Q: What does r2SCAN + SOC give for Br4KOV [No. 5]?
A: The valence-band spin-splitting energy is 29 meV and the energy separation of the spin-split conduction bands is 2 meV.